First-principles data

formula; space group; functional; result
LaLiIn₅; No. 123; DFT (r2SCAN); cell volume V (7 atoms) 178.2 Å³
ordered In₀.₅Ga₀.₅P; No. 166; DFT (PBEsol); cell volume (hexagonal axes, 12 atoms) 220.2 Å³
KMgSb; No. 129; DFT (PBEsol); "cell volume V 187.8 Å³; number of formula units Z 2"
AlGa₂P₃; No. 156; MACE-MPA-0 (machine-learned potential); "unit cell volume 125.1 Å³; number of formula units Z 1; volume per atom 20.85 Å³"
TiBe3; R-3m; DFT (PBE); "unit-cell volume (hexagonal axes, Z = 9) 367.9 Å³; volume per atom 10.22 Å³"
W₃Si₄; No. 139; DFT (LDA); unit cell volume (Z = 2) 188.3 Å³
CaSrTi₂O₆; No. 225; MACE-MPA-0+D3(BJ) (machine-learned potential); "volume of the conventional unit cell 471.3 Å³; number of formula units Z 4"
W2Co; I4/mcm; DFT (PBEsol); "unit cell volume 165.5 Å³; number of formula units Z 4"